First-principles data

hybrid DFT (HSE06) gives TlGeSbBr6 (space group P312, #149) a unit cell volume of 337.3 Å³ and a number of formula units Z of 1.
DFT-PBEsol predicts that BeZnSi2As4 (space group I-42m, #121) has a cell volume (16 atoms) of 318.3 Å³.
hybrid DFT (HSE06) predicts that chalcopyrite MgSiN2 has a conventional cell volume of 168.1 Å³ and a number of atoms in the cell of 16.
WC gives In3P2As (space group I-4m2, #119) a cell volume V of 314.2 Å³ and a number of atoms in the cell of 12.